Task: estimate the DFT-PBEsol result for W4VGe3 (space group I4/mcm) (remark: doubtful: the average over energy may be far from the value at the Fermi level itself, and can even change the other way).
Answer: density of states within about 0.4 eV of the Fermi level 0.541 states/eV per atom

Q: What does DFT-r2SCAN give for As substituting for Te (site 2 of 2) in ZrTe2 (space group P63mc) (1 in 16) (remark: doubtful: the average over energy may be far from the value at the Fermi level itself, and can even change the other way)?
A: The density of states within about 0.4 eV of the Fermi level is 0.237 states/eV per atom.